Calculated properties

FLiBe in Cmcm, #63 by r2SCAN+rVV10 → lowest optical phonon frequency 102 1/cm, wavenumber of the highest vibrational mode at the Brillouin zone center with TO–LO splitting 979 1/cm, total hyperbolic bandwidth 575 1/cm, ω<sub>min</sub> of the polar optical modes 136 1/cm
Tl3CuI4 in I-43m by r2SCAN+rVV10 → lowest optical phonon frequency 22 1/cm, wavenumber of the highest vibrational mode at the Brillouin zone center with TO–LO splitting 110 1/cm, Cu vibrational wavenumber (in phase with its own images) 85 1/cm
ScTeCl in Cmcm, #63 by r2SCAN+rVV10 → lowest optical phonon frequency 65 1/cm, wavenumber of the highest vibrational mode at the Brillouin zone center with TO–LO splitting 314 1/cm
TlScTe<sub>2</sub> in R-3m, #166 by r2SCAN+rVV10 → lowest optical phonon frequency 46 1/cm, wavenumber of the highest vibrational mode at the Brillouin zone center with TO–LO splitting 252 1/cm
NiTe2 in C2/c by r2SCAN+rVV10 → lowest optical phonon frequency 63 1/cm, wavenumber of the highest vibrational mode at the Brillouin zone center with TO–LO splitting 268 1/cm
K<sub>2</sub>SrCl<sub>4</sub> in I-42d, #122 by r2SCAN+rVV10 → lowest optical phonon frequency 62 1/cm, maximum vibrational wavenumber 238 1/cm
Y2AsO4(N3) in C2 by r2SCAN+rVV10 → lowest optical phonon frequency 48 1/cm, wavenumber of the highest vibrational mode at the Brillouin zone center with TO–LO splitting 2277 1/cm, total hyperbolic bandwidth 522 1/cm, ω<sub>min</sub> of the polar optical modes 48 1/cm
ZrTi<sub>2</sub>S<sub>6</sub> in C2/m, #12 by r2SCAN+rVV10 → lowest optical phonon frequency 25 1/cm, wavenumber of the highest vibrational mode at the Brillouin zone center with TO–LO splitting 384 1/cm